Computed values

Formula & Symmetry & System & Method & Remark & Result \\
\hline
Si2Se3S & Cm & Al on Si's site & r2SCAN+rVV10 with HSE06 band edges & further charges may be stable & (0/−) defect level above the top of the valence band 0.97 eV; (0/−) defect level below the bottom of the conduction band 1.92 eV \\
Ca$_{4}$Co$_{4}$B$_{3}$C & I4mm & - & DFT-r2SCAN & - & mass density 3.655 g/cc; average nearest-neighbour interatomic distance 2.258 Å; lattice parameter a 4.959 Å; c-axis lattice parameter 16.28 Å; mean separation ⟨d⟩ between carbon and its 4 closest neighbors 1.916 Å; mean separation ⟨d⟩ between boron and its 4 closest neighbors 1.976 Å \\
K$_{2}$NaP & P6$_{3}$/mmc & - & r2SCAN+rVV10 & - & m* of holes parallel to the (001) plane 2.5 m_0; m$_{h}$* along c 3.9 m_0 \\
CaMoO$_{4}$ (112) (scheelite type)/In (101) interface & - & - & r2SCAN+rVV10 & this method failed a lab check: a work of adhesion's change between two substrates & interfacial work of separation 0.40 J m-2; W$_{adh}$ (upper limit 2 × metal surface energy) 0.40 J m-2; wetting angle θ 103 deg \\
alpha-As & - & - & HSE06+SOC & - & intrinsic S$_{aa}$(300 K) 16 μV/K; intrinsic S$_{aa}$(600 K) 26 μV/K; intrinsic S$_{aa}$(900 K) 29 μV/K; Seebeck coefficient along c at zero doping and T = 300 K -6 μV/K; Seebeck coefficient along c at zero doping and T = 600 K -12 μV/K; Seebeck coefficient along c at zero doping and T = 900 K -21 μV/K \\
GdSeF & P4/nmm & - & DFT-r2SCAN & - & harmonic average of the effective mass of holes over crystal directions 0.413 m_0; G$_{Hill}$ 50.85 GPa; VRH-averaged elastic modulus E 130.0 GPa; elastic stiffness constant C$_{11}$ 162.5 GPa; elastic stiffness constant C$_{12}$ 69.48 GPa; elastic stiffness constant C$_{13}$ 70.59 GPa \\
Pd$_{2}$PtGe$_{2}$ & Cmc2$_{1}$ & - & DFT-r2SCAN & - & nearest-neighbour Pd–Ge distance 2.52 Å; nearest-neighbour Pt–Ge distance 2.52 Å \\
UV$_{2}$Al$_{20}$ & Fd$\bar{3}$m & - & DFT-r2SCAN & - & EFG tensor eigenvalue V$_{zz}$ for U 0.00 ×10²¹ V/m²; EFG tensor eigenvalue V$_{zz}$ for V -2.88 ×10²¹ V/m²; (V$_{xx}$ − V$_{yy}$)/V$_{zz}$ at the V site 0.00; absolute value of the nuclear quadrupole coupling constant of vanadium 3.62 MHz; highest V NQR frequency 0.775 MHz \\
CePt$_{2}$B (0001) surface & P6$_{2}$22 & top layer half a layer of B, then CePt$_{2}$ & DFT-r2SCAN & - & tensile surface stress τ averaged over in-plane directions 0.2 N/m \\
RhAg$_{3}$Zn$_{4}$ & P4/mmm & - & DFT-r2SCAN & - & small-sphere absorption in water over the 400–700 nm range 25 μm²/μm³; small-sphere absorption in water over the 700–1350 nm range 2.6 μm²/μm³ \\
Ca$_{3}$Ga$_{2}$Al$_{9}$ & Immm & - & DFT-r2SCAN & - & spectral width of the hyperbolic regime 0.00 eV; average imaginary part of the interband relative permittivity (800–2500 nm) 47 \\
Pd$_{8}$GaTe$_{2}$ (100) surface & P$\bar{1}$ & 8.1 Å thick & EV93 & - & N(E) within ~0.2 eV of E$_{F}$ 0.559 states/eV per atom \\
CaAg$_{2}$Te$_{2}$ & P$\bar{3}$m1 & n-type carriers & HSE06+SOC & - & maximum PF/τ at 900 K with a Seebeck coefficient of at least 100 μV/K in magnitude 7.7 ×10¹⁰ W/(m K² s) \\
Ca$_{2}$BiVO$_{6}$ & Cmc2$_{1}$ & La atom occupying a Ca lattice site, growth conditions most conducive to defect formation & r2SCAN with HSE06 band edges & - & formation energy (E$_{F}$ = E$_{g}$/2) 0.21 eV \\
CaPtPb$_{2}$O$_{6}$ & Cmmm & - & DFT-r2SCAN & without LO-TO splitting & highest Γ-point phonon frequency 611 cm⁻¹ \\
Cs$_{2}$LiErBr$_{6}$ & R$\bar{3}$m & - & r2SCAN+rVV10 shifted to the HSE06 gap & - & refractive index perpendicular to the c axis at 589 nm 1.83; real part of the refractive index for E ∥ c at 589 nm 1.84 \\
C$_{30}$H$_{30}$N$_{2}$O$_{16}$Y$_{2}$ & P$\bar{1}$ & - & r2SCAN+rVV10 & - & electron effective mass m$_{e}$* at 14° to [11$\bar{1}$] 34 m_0 \\
Be3TaN3 & P63/mmc & neutral N vacancy & DFT-r2SCAN & - & total magnetic moment change ΔM upon vacancy formation 1 μ_B \\
CuCd$_{2}$AlSe$_{2}$S$_{2}$ & Cm & - & DFT-HSE06 & - & computed minimum direct band gap 1.54 eV \\
YAgAl$_{2}$ & R$\bar{3}$m & - & DFT-r2SCAN & - & unscreened Drude ħω_p 3.55 eV; minimum unscreened plasma energy over polarizations 2.79 eV; lowest plasmon energy 13.50 eV; solar absorptance α$_{s}$ (opaque) 42 %; luminous transmittance T$_{lum}$ for a 10 nm thin film 22 %; spectral width of the hyperbolic regime 0.00 eV \\
Y$_{3}$PN$_{5}$ & I4/mcm & - & DFT-r2SCAN & - & interband contribution to ε$_{2}$ at 3 eV 0.74; interband contribution to ε$_{2}$ at 5 eV 6.0 \\
R$\bar{3}$m B$_{13}$C$_{2}$ (0001)/Fm$\bar{3}$m K$_{2}$SiF$_{6}$ (111) junction & - & - & r2SCAN+rVV10 & this method failed a lab check: work of separation & interfacial work of separation 0.28 J m-2 \\
LaP$_{5}$ (001) surface & P2$_{1}$/m & slab: large & learned potential, on a structure that it relaxed and DFT didn't & - & E$_{ads}$(H) from an ML potential on its own relaxed geometry without DFT relaxation 0.337 eV; MLIP adsorption energy of CO at the MLIP-relaxed geometry, without DFT relaxation -0.44 eV; MLIP-predicted ΔE_H* − ΔE_CO* on a structure relaxed with the MLIP only 0.77 eV \\
Cu8Bi & P-31m & no spin & optB86b-vdW & - & V/N 13.5 Å³/atom \\